DFT results

SrV2O2F8 (C2/m), holes | r2SCAN + spin-orbit coupling (remark: The holes are so heavy that they may hop rather than move in bands, which the calculation assumes) | highest power factor over relaxation time (300 K) 18 ×10¹⁰ W/(m K² s) | highest power factor over relaxation time (600 K) 22 ×10¹⁰ W/(m K² s) | highest power factor over relaxation time (900 K) 21 ×10¹⁰ W/(m K² s)
PbO2 (Pnma), electron carriers | HSE06 + spin-orbit coupling | highest power factor over relaxation time (300 K) 1.3 ×10¹⁰ W/(m K² s) | highest power factor over relaxation time (600 K) 4.0 ×10¹⁰ W/(m K² s) | highest power factor over relaxation time (900 K) 7.2 ×10¹⁰ W/(m K² s)
anatase HfO2, hole-type charge carriers | HSE06 + spin-orbit coupling | highest power factor over relaxation time (300 K) 35 ×10¹⁰ W/(m K² s) | highest power factor over relaxation time (600 K) 68 ×10¹⁰ W/(m K² s) | highest power factor over relaxation time (900 K) 77 ×10¹⁰ W/(m K² s)
CuGa3As2Te2 (P-4m2), electron carriers | r2SCAN + spin-orbit coupling (remark: The undoped crystal's own electrons and holes change the coefficient by 10 μV/K or more up to 10¹⁸ per cm³ at 600 K and up to 10¹⁹ at 900 K, and the second set's often at heavier doping and lower temperature too. Those values hang on the gap, and on giving electrons and holes the same relaxation time. r2SCAN usually makes a gap too narrow. HSE06 gives these bands a gap of 0.80 eV) | highest power factor over relaxation time (with a coefficient of at least 100 microvolt per K, 300 K) 4.2 ×10¹⁰ W/(m K² s) | highest power factor over relaxation time (with a coefficient of at least 100 microvolt per K, 600 K) 16 ×10¹⁰ W/(m K² s) | highest power factor over relaxation time (with a coefficient of at least 100 microvolt per K, 900 K) 47 ×10¹⁰ W/(m K² s)
CaAuSb (P63mc), electrons | r2SCAN + spin-orbit coupling (remark: The undoped crystal's own electrons and holes change the coefficient by 10 μV/K or more up to 10¹⁹ per cm³ at 300 K, up to 10²⁰ at 600 K and up to 10²⁰ at 900 K, and the second set's often at heavier doping and lower temperature too. Those values, of which some even have their sign reversed, hang on the overlap, and on giving electrons and holes the same relaxation time. r2SCAN can close a real gap) | highest power factor over relaxation time (300 K) 12 ×10¹⁰ W/(m K² s)
Sr3SiO (Pnma), holes | HSE06 + spin-orbit coupling | highest power factor over relaxation time (300 K) 9.1 ×10¹⁰ W/(m K² s) | highest power factor over relaxation time (600 K) 23 ×10¹⁰ W/(m K² s) | highest power factor over relaxation time (900 K) 33 ×10¹⁰ W/(m K² s)
AgNbS3 (Cmcm), electrons | r2SCAN + spin-orbit coupling (remark: The undoped crystal's own electrons and holes change the coefficient by 10 μV/K or more up to 10²⁰ per cm³ at 300 K, up to 10²⁰ at 600 K and up to 10²⁰ at 900 K, and the second set's often at heavier doping and lower temperature too. Those values, of which some even have their sign reversed, hang on the overlap, and on giving electrons and holes the same relaxation time. r2SCAN can close a real gap. HSE06 gives these bands a gap of 0.29 eV) | highest power factor over relaxation time (300 K) 3.2 ×10¹⁰ W/(m K² s) | highest power factor over relaxation time (600 K) 11 ×10¹⁰ W/(m K² s) | highest power factor over relaxation time (900 K) 20 ×10¹⁰ W/(m K² s)
CuHg2AlSe4 (I-4), hole-type charge carriers | r2SCAN + spin-orbit coupling (remark: The undoped crystal's own electrons and holes change the coefficient by 10 μV/K or more up to 10¹⁸ per cm³ at 300 K, up to 10¹⁹ at 600 K and up to 10²⁰ at 900 K, and the second set's often at heavier doping and lower temperature too. Those values, of which some even have their sign reversed, hang on the gap, and on giving electrons and holes the same relaxation time. r2SCAN usually makes a gap too narrow. HSE06 gives these bands a gap of 0.82 eV) | highest power factor over relaxation time (300 K) 15 ×10¹⁰ W/(m K² s) | highest power factor over relaxation time (600 K) 42 ×10¹⁰ W/(m K² s) | highest power factor over relaxation time (900 K) 60 ×10¹⁰ W/(m K² s)
benitoite-type BaZrSi3O9, electron carriers | r2SCAN + spin-orbit coupling | highest power factor over relaxation time (300 K) 16 ×10¹⁰ W/(m K² s) | highest power factor over relaxation time (600 K) 24 ×10¹⁰ W/(m K² s) | highest power factor over relaxation time (900 K) 27 ×10¹⁰ W/(m K² s)
MgCdS2 (Cm), hole-type charge carriers | HSE06 + spin-orbit coupling | highest power factor over relaxation time (with a coefficient of at least 100 microvolt per K, 300 K) 15 ×10¹⁰ W/(m K² s)
IrAsS (Pca21), electrons | HSE06 + spin-orbit coupling | highest power factor over relaxation time (300 K) 3.1 ×10¹⁰ W/(m K² s) | highest power factor over relaxation time (600 K) 7.9 ×10¹⁰ W/(m K² s) | highest power factor over relaxation time (900 K) 20 ×10¹⁰ W/(m K² s)
SrNb2O4 (Pbcm), electron carriers | HSE06 + spin-orbit coupling | highest power factor over relaxation time (300 K) 18 ×10¹⁰ W/(m K² s) | highest power factor over relaxation time (600 K) 34 ×10¹⁰ W/(m K² s) | highest power factor over relaxation time (900 K) 46 ×10¹⁰ W/(m K² s)
YPtSb (F-43m), electrons | r2SCAN + spin-orbit coupling (remark: The undoped crystal's own electrons and holes change the coefficient by 10 μV/K or more up to 10¹⁸ per cm³ at 600 K and up to 10¹⁹ at 900 K, and the second set's often at heavier doping and lower temperature too. Those values, of which some even have their sign reversed, hang on the gap, and on giving electrons and holes the same relaxation time. HSE06 gives these bands a gap of 0.58 eV) | highest power factor over relaxation time (300 K) 22 ×10¹⁰ W/(m K² s) | highest power factor over relaxation time (600 K) 71 ×10¹⁰ W/(m K² s) | highest power factor over relaxation time (900 K) 120 ×10¹⁰ W/(m K² s)
AgBF4 (Pnma), electron carriers | HSE06 + spin-orbit coupling | highest power factor over relaxation time (900 K) 17 ×10¹⁰ W/(m K² s)
Sr3MoO6 (C2/m), electrons | HSE06 + spin-orbit coupling | highest power factor over relaxation time (with a coefficient of at least 100 microvolt per K, 300 K) 14 ×10¹⁰ W/(m K² s)
delta-Al(OH)3, hole-type charge carriers | HSE06 + spin-orbit coupling (remark: The holes are so heavy that they may hop rather than move in bands, which the calculation assumes) | highest power factor over relaxation time (300 K) 16 ×10¹⁰ W/(m K² s) | highest power factor over relaxation time (600 K) 19 ×10¹⁰ W/(m K² s) | highest power factor over relaxation time (900 K) 20 ×10¹⁰ W/(m K² s)
BaB2O4 (R-3c), hole-type charge carriers | r2SCAN + spin-orbit coupling | highest power factor over relaxation time (300 K) 12 ×10¹⁰ W/(m K² s) | highest power factor over relaxation time (600 K) 12 ×10¹⁰ W/(m K² s) | highest power factor over relaxation time (900 K) 11 ×10¹⁰ W/(m K² s)
KNO2 (Cm), hole-type charge carriers | r2SCAN + spin-orbit coupling | highest power factor over relaxation time (300 K) 14 ×10¹⁰ W/(m K² s) | highest power factor over relaxation time (600 K) 22 ×10¹⁰ W/(m K² s) | highest power factor over relaxation time (900 K) 22 ×10¹⁰ W/(m K² s)
Ca3AlAs3 (Pnma), electron carriers | HSE06 + spin-orbit coupling | highest power factor over relaxation time (300 K) 4.8 ×10¹⁰ W/(m K² s) | highest power factor over relaxation time (600 K) 13 ×10¹⁰ W/(m K² s) | highest power factor over relaxation time (900 K) 22 ×10¹⁰ W/(m K² s)
Ba4BiAsO (I4mm), electron carriers | r2SCAN + spin-orbit coupling (remark: The undoped crystal's own electrons and holes change the coefficient by 10 μV/K or more up to 10¹⁸ per cm³ at 600 K and up to 10¹⁹ at 900 K, and the second set's often at heavier doping and lower temperature too. Those values hang on the gap, and on giving electrons and holes the same relaxation time. r2SCAN usually makes a gap too narrow. HSE06 gives these bands a gap of 0.70 eV) | highest power factor over relaxation time (with a coefficient of at least 100 microvolt per K, 300 K) 2.5 ×10¹⁰ W/(m K² s) | highest power factor over relaxation time (with a coefficient of at least 100 microvolt per K, 600 K) 6.7 ×10¹⁰ W/(m K² s) | highest power factor over relaxation time (with a coefficient of at least 100 microvolt per K, 900 K) 20 ×10¹⁰ W/(m K² s)
Hg3TeSe2 (Cc), electron carriers | HSE06 + spin-orbit coupling | highest power factor over relaxation time (300 K) 0.75 ×10¹⁰ W/(m K² s) | highest power factor over relaxation time (600 K) 2.2 ×10¹⁰ W/(m K² s) | highest power factor over relaxation time (900 K) 4.3 ×10¹⁰ W/(m K² s)
AgIn3Se5 (P1), electron carriers | r2SCAN + spin-orbit coupling | highest power factor over relaxation time (300 K) 1.3 ×10¹⁰ W/(m K² s) | highest power factor over relaxation time (600 K) 3.6 ×10¹⁰ W/(m K² s) | highest power factor over relaxation time (900 K) 6.5 ×10¹⁰ W/(m K² s)
NbVO5 (Pnma), electron carriers | r2SCAN + spin-orbit coupling | highest power factor over relaxation time (300 K) 6.7 ×10¹⁰ W/(m K² s) | highest power factor over relaxation time (600 K) 17 ×10¹⁰ W/(m K² s) | highest power factor over relaxation time (900 K) 29 ×10¹⁰ W/(m K² s)
Ba2SrSnO (Imma), electron carriers | r2SCAN + spin-orbit coupling (remark: The undoped crystal's own electrons and holes change the coefficient by 10 μV/K or more up to 10¹⁹ per cm³ at 300 K, up to 10²⁰ at 600 K and up to 10²⁰ at 900 K, and the second set's often at heavier doping and lower temperature too. Those values, of which some even have their sign reversed, hang on the overlap, and on giving electrons and holes the same relaxation time. r2SCAN can close a real gap. HSE06 gives these bands no gap) | highest power factor over relaxation time (300 K) 5.5 ×10¹⁰ W/(m K² s) | highest power factor over relaxation time (600 K) 20 ×10¹⁰ W/(m K² s) | highest power factor over relaxation time (900 K) 41 ×10¹⁰ W/(m K² s)
SnBrCl (Pnma), electron carriers | HSE06 + spin-orbit coupling | highest power factor over relaxation time (300 K) 11 ×10¹⁰ W/(m K² s) | highest power factor over relaxation time (600 K) 23 ×10¹⁰ W/(m K² s) | highest power factor over relaxation time (900 K) 34 ×10¹⁰ W/(m K² s)
BaZrGe2O7 (C2), holes | r2SCAN + spin-orbit coupling | highest power factor over relaxation time (300 K) 15 ×10¹⁰ W/(m K² s) | highest power factor over relaxation time (600 K) 23 ×10¹⁰ W/(m K² s) | highest power factor over relaxation time (900 K) 23 ×10¹⁰ W/(m K² s)
Bi3InTa4O16 (P1), hole-type charge carriers | r2SCAN + spin-orbit coupling | highest power factor over relaxation time (300 K) 8.7 ×10¹⁰ W/(m K² s) | highest power factor over relaxation time (600 K) 10 ×10¹⁰ W/(m K² s) | highest power factor over relaxation time (900 K) 9.1 ×10¹⁰ W/(m K² s)
C16H16CdO10S (C2), hole-type charge carriers | HSE06 + spin-orbit coupling (remark: The holes are so heavy that they may hop rather than move in bands, which the calculation assumes) | highest power factor over relaxation time (300 K) 4.1 ×10¹⁰ W/(m K² s) | highest power factor over relaxation time (600 K) 3.7 ×10¹⁰ W/(m K² s) | highest power factor over relaxation time (900 K) 3.0 ×10¹⁰ W/(m K² s)
Li8SiO6 (P6_3cm), hole-type charge carriers | r2SCAN + spin-orbit coupling (remark: The holes are so heavy that they may hop rather than move in bands, which the calculation assumes) | highest power factor over relaxation time (300 K) 14 ×10¹⁰ W/(m K² s) | highest power factor over relaxation time (600 K) 17 ×10¹⁰ W/(m K² s) | highest power factor over relaxation time (900 K) 17 ×10¹⁰ W/(m K² s)
In2Si2O7 (Fd-3m), hole-type charge carriers | r2SCAN + spin-orbit coupling | highest power factor over relaxation time (300 K) 29 ×10¹⁰ W/(m K² s) | highest power factor over relaxation time (600 K) 39 ×10¹⁰ W/(m K² s) | highest power factor over relaxation time (900 K) 39 ×10¹⁰ W/(m K² s)
CaFe2O4-type SrIn2O4, electron carriers | HSE06 + spin-orbit coupling | highest power factor over relaxation time (300 K) 2.2 ×10¹⁰ W/(m K² s) | highest power factor over relaxation time (600 K) 6.0 ×10¹⁰ W/(m K² s) | highest power factor over relaxation time (900 K) 11 ×10¹⁰ W/(m K² s)
ZnGa2S4 (P-42m), electron carriers | HSE06 + spin-orbit coupling | highest power factor over relaxation time (300 K) 3.9 ×10¹⁰ W/(m K² s) | highest power factor over relaxation time (600 K) 15 ×10¹⁰ W/(m K² s) | highest power factor over relaxation time (900 K) 32 ×10¹⁰ W/(m K² s)